DFT results

Na2CdPdCl6 in P1 by r2SCAN+rVV10 => calculated minimum vertical gap between the valence and conduction bands 1.53 eV